Simulation summary

| compound | symmetry | method | result |
|---|---|---|---|
| Cu4RuZn5 | Pmmm, no. 47 | r2SCAN meta-GGA | stiffness coefficient c44 107 GPa; stiffness coefficient c55 82.3 GPa; stiffness coefficient c66 106 GPa |
| MoPdZr6 | I4/mmm, no. 139 | r2SCAN meta-GGA | stiffness coefficient c11 167 GPa; stiffness coefficient c12 96.1 GPa; stiffness coefficient c13 84.9 GPa; stiffness coefficient c33 143 GPa; stiffness coefficient c44 43.4 GPa; stiffness coefficient c66 56.1 GPa |
| O9Ta3Y | P2_1/m, no. 11 | r2SCAN meta-GGA | stiffness coefficient c46 -4.6 GPa |
| PtTeBr2 | P-1 | r2SCAN+rVV10 | stiffness coefficient c24 8.3 GPa; stiffness coefficient c25 1.9 GPa; stiffness coefficient c26 -15.2 GPa; stiffness coefficient c34 -3.4 GPa; stiffness coefficient c35 -1.1 GPa; stiffness coefficient c36 -4.1 GPa |